Computed values

At the rVV10 level, C28H24N2O4S4 (P-1, No. 2) (at 0.5 GPa) (remark: doubtful: the cell isn't fully relaxed) shows a lowest optical phonon at the zone centre (negative if imaginary) of 49.19 cm⁻¹.

At the r2SCAN meta-GGA level, TiCr3Mg2S8 (R-3m, No. 166) (at 600 K) shows a frequency below which heat is carried (50%) of 58 cm-1 and a frequency below which heat is carried (90%) of 149 cm-1.

At the r2SCAN meta-GGA level, Ac2ZnO4 (I4/mmm, No. 139) shows a computed smallest direct gap of 3.438 eV.

According to r2SCAN meta-GGA, Ag5Mg3 (P4/mmm, No. 123) has a unscreened plasma energy of free electrons of 7.69 eV, a least unscreened plasma energy over polarisations of 7.21 eV, a lowest plasmon of 7.57 eV, a plasmonic quality −ε1/ε2 at 633 nm of 2.9, a sunlight absorbed by an opaque piece of 15 % and a daylight through a 10 nm film of 44 %.

At the r2SCAN meta-GGA level, ScCu5Ga7 (Imm2) shows an energy of formation of -0.23 eV/atom.

According to r2SCAN meta-GGA, Fe2BaP2(103) surface (I4/mmm, No. 139) (terminated by Fe over P) has a surface energy of 0.85 J/m2.

According to r2SCAN meta-GGA, ZnMoTiHf (P4mm, No. 99) has a field gradient Vzz (Zn) of -2.61 ×10²¹ V/m², a field gradient's asymmetry (Zn) of 0.00, a quadrupole coupling size (Zn) of 7.71 MHz and a highest NQR line (Zn) of 2.31 MHz.

According to r2SCAN meta-GGA, rhombohedral double perovskite BiBa2SbO6 has an energy of formation of -2.24 eV/atom.